Simulation summary

We ran r2SCAN with HSE06 band edges on diamond(001) covered by ScIr2 (remark: this method failed its lab check) and found that its barrier height ΦBn is 3.97 eV and its barrier height ΦBp is 1.33 eV.